| formula | symmetry | case | functional | γ [mJ/(mol K²)] |
|---|---|---|---|---|
| Lu3NbN4 | Cmmm | - | PBEsol+DMFT | 4.648 |
| Ag2MgPd5 | I4/mmm | - | PBEsol+DMFT | 7.728 |
| Ba2S4V (001) | I4/mmm | 15.6-Å-thick slab | PBEsol+DMFT | 31.479 |
| IrNi5 (010) | Amm2 | 3.8-Å-thick slab | PBEsol+DMFT | 94.08 |
| AlCo4GaNb2 | P4/mmm | 1:1 superlattice | PBEsol+DMFT | 52.504 |
| CCr2La2Si2 | I4/mmm | P = 6 GPa | PBEsol+DMFT | 20.272 |
| C3O2Ti6 | C2/m | - | PBEsol+DMFT | 10.02 |
| CoFeSb2Ti2 (110) | I-42d | 4.1-Å-thick slab | PBEsol+DMFT | 42.192 |
| CaORu2S5 | Cm | -2% axial strain in the [100] direction | PBEsol+DMFT | 10.368 |
| InMoO4 | P21/c | - | PBEsol+DMFT | 15.354 |
| BCo6Hf2 (111) | Fm-3m | 17.2-Å-thick slab | PBEsol+DMFT | 43.443 |
| MoS2 | R-3m | fixed HfS2 cell | PBEsol+DMFT | 12.783 |
| Mg4RhPd2Ag | R-3m | - | PBEsol+DMFT | 8.232 |
| CrRh2 | P63/mmc | - | PBEsol+DMFT | 7.083 |
| Ge2Mo3SiTi3 | P-62m | -1% axial strain in the [0001] direction | PBEsol+DMFT | 20.250 |
| LuFe4Ge2 | P42/mnm | - | PBEsol+DMFT | 64.617 |